Crystal, Symmetry, Method, Remark, Result
TiPdZnAl, F-43m, OFR2, -, unit cell volume (16 atoms) 234.3 Å³
Cs2BaP2O7, "R-3m, rhombohedral", HSE06 hybrid DFT, -, unit cell volume (hexagonal axes) 718.2 Å³; number of formula units Z 3
molybdenum monoarsenide (MoAs), "I41md, tetragonal", MS2, -, unit cell volume 127.4 Å³; number of formula units Z 4; volume per atom 15.93 Å³
RbYTe2, "R-3m, rhombohedral", HSE06 hybrid DFT, -, "unit cell volume (hexagonal axes, Z = 3) 451.0 Å³"
silicon carbide (SiC), "Imm2, orthorhombic", Tersoff (force field), doubtful: it relaxed to a cell whose proportions differ from the given one's by over 8%, unit cell volume 208.4 Å³; number of atoms in the cell 20
zirconium germanate (ZrGeO4), "Cmmm, orthorhombic", DFT (PBEsol), -, unit cell volume (Z = 2) 135.8 Å³
BiNiO4, "I41md, tetragonal", r2SCAN meta-GGA, -, unit cell volume 279.1 Å³; number of atoms in the cell 24; volume per atom 11.63 Å³
InAl3P3Bi, "P3m1, trigonal", DFT (PBEsol), -, unit cell volume 193.0 Å³; number of formula units Z 1; volume per atom 24.13 Å³
ordered inverse spinel magnesium orthostannate, "P4122, tetragonal", r2SCAN meta-GGA, -, unit cell volume 322.6 Å³; number of formula units Z 4
Lu2GaScS6, P-6m2, MACE-MPA-0 (machine-learned potential), -, unit cell volume (10 atoms) 228.1 Å³
MgZnMn4S8, I-4m2, r2SCAN meta-GGA, -, unit cell volume 525.8 Å³; number of formula units Z 2
Ba2PdPt2B2, C2/m, r2SCAN meta-GGA, -, unit cell volume (14 atoms) 261.4 Å³; volume per atom 18.67 Å³